DFT results

VMo2WSe8 [P3m1, No. 156] by r2SCAN+D3(BJ) => cell volume (Z = 1) 245.3 Å³
KRhTe2 [R-3m] by r2SCAN => cell volume (hexagonal axes, Z = 3) 337.7 Å³
AgHg4 [Im-3m] by r2SCAN => cell volume (10 atoms) 273.6 Å³, volume per atom 27.36 Å³
LuY2AlO6 [P3m1, No. 156] by MACE-MPA-0 (machine-learned potential) => cell volume (Z = 1) 124.6 Å³
Cd5HgS4Te2 [P3m1] by PBEsol => cell volume 332.8 Å³, number of formula units Z 1
Cu3NiTe3Se [R3m] by MACE-MPA-0 (machine-learned potential) => cell volume (hexagonal axes) 586.5 Å³, number of formula units Z 3
SnGe7 [P-43m] by r2SCAN => cell volume (8 atoms) 195.0 Å³
AlAg [I4_1/amd, No. 141] by PET-OMat-S (machine-learned potential) => cell volume (8 atoms) 135.5 Å³, volume per atom 16.93 Å³
NaS2 [P-3m1, No. 164] by RPBE+D3 => cell volume (3 atoms) 60.95 Å³, volume per atom 20.32 Å³
LuSbO4 [P2_1/c, No. 14] by r2SCAN+D3(BJ) => cell volume 288.5 Å³, number of formula units Z 4, volume per atom 12.02 Å³
Hf2NaCl6 [P-31m, No. 162] by HSE06 => cell volume 222.2 Å³, number of atoms in the cell 9, volume per atom 24.69 Å³
CaAgTl2Br5 [Cmc2_1, No. 36] by r2SCAN+rVV10 => cell volume (Z = 4) 1108 Å³, volume per atom 30.77 Å³
Ru2WNb2Ta [P4mm, No. 99] by SevenNet-l3i5 (machine-learned potential) => cell volume 98.95 Å³, number of formula units Z 1
V3ScSr4O12 [Im-3m, No. 229] by r2SCAN => cell volume (40 atoms) 471.6 Å³
Cu5Ca [P6/mmm, No. 191] by AM05 => cell volume 87.06 Å³, number of formula units Z 1, volume per atom 14.51 Å³
dhcp Co [P6_3/mmc, No. 194] by PET-OMat-S (machine-learned potential) => cell volume 43.39 Å³, number of atoms in the cell 4
Nb3TaN4 [Pmm2, No. 25] by PBE => cell volume 87.53 Å³, number of formula units Z 1, volume per atom 10.94 Å³
Nb2TaScC4 [P2/m, No. 10] by r2SCAN => cell volume (Z = 1) 91.12 Å³
LuB2C2 [P4/mbm, No. 127] by LDA => cell volume 92.25 Å³, number of formula units Z 2
InCsSi7Te12 [P1, No. 1] by HSE06 => cell volume 989.3 Å³, number of atoms in the cell 21
TaZr2Te6 [C2/m, No. 12] by r2SCAN => cell volume 558.5 Å³, number of atoms in the cell 18
Hg2Ni3PdS6 [P-3m1] by r2SCAN+rVV10 => cell volume (Z = 1) 207.5 Å³
InPd7 [I4/mmm, No. 139] by PBEsol => cell volume (16 atoms) 241.0 Å³
InAlTe2 [P4/mmm, No. 123] by LAK => cell volume 117.0 Å³, number of formula units Z 1